Simulation summary

CaIrIn4 intermetallic in Pmma by PET-MAD-S 1.6 (machine-learned potential) → unit-cell volume (12 atoms) 277.9 Å³